HSE06 with spin–orbit coupling run on Ag2 Ga2 Se1 Te3 (space group C2) finished: undoped carriers of each sign (600 K) = 1.7e+14 per cm³, undoped carriers of each sign (900 K) = 1.4e+16 per cm³
HSE06 with spin–orbit coupling run on Ag2 Ge1 Hg1 S1 Te3 (space group Cm) finished: undoped carriers of each sign (300 K) = 1.6e+13 per cm³, undoped carriers of each sign (600 K) = 2.8e+16 per cm³, undoped carriers of each sign (900 K) = 5.7e+17 per cm³
r2SCAN with spin–orbit coupling run on As2 Ca1 Sr2 (space group Ibam) finished: undoped carriers of each sign (900 K) = 1.1e+16 per cm³
HSE06 with spin–orbit coupling run on As1 Ca1 Mg2 Sb1 (space group P3m1) finished: undoped carriers of each sign (900 K) = 1.8e+16 per cm³
r2SCAN with spin–orbit coupling run on ordered GeSe₁.₅S₀.₅ (space group Cm) finished: undoped carriers of each sign (900 K) = 2.8e+16 per cm³
HSE06 with spin–orbit coupling run on WZ gallium(III) arsenide finished: undoped carriers of each sign (600 K) = 5.3e+13 per cm³, undoped carriers of each sign (900 K) = 8.1e+15 per cm³
HSE06 with spin–orbit coupling run on Ag1 Si1 Y1 (space group P6̄2m) finished: undoped carriers of each sign (300 K) = 1.8e+20 per cm³, undoped carriers of each sign (600 K) = 2.3e+20 per cm³, undoped carriers of each sign (900 K) = 3.1e+20 per cm³
r2SCAN with spin–orbit coupling run on cubic strontium disilicide (remark: The undoped crystal's own electrons and holes change the coefficient by 10 μV/K or more up to 10²⁰ per cm³ at 300 K, up to 10²⁰ at 600 K and up to 10²⁰ at 900 K, and the second set's often at heavier doping and lower temperature too. Those values hang on the overlap, and on giving electrons and holes the same relaxation time. r2SCAN can close a real gap. HSE06 gives these bands a gap of 0.05 eV) finished: undoped carriers of each sign (300 K) = 7e+19 per cm³, undoped carriers of each sign (600 K) = 1.7e+20 per cm³, undoped carriers of each sign (900 K) = 2.9e+20 per cm³